Computed values

Nb3VTe8 (R-3m), sheet, 2 layers; r²SCAN+D3(BJ) (remark: not the ground state); cleavage energy E_cl 0.4 J/m²